First-principles data

With the RPA on formation and cohesion (on r2SCAN's orbitals), we obtain for hexagonal Rb₂Te₂ [No. 189] a formation energy by the RPA of -1.03 eV per atom.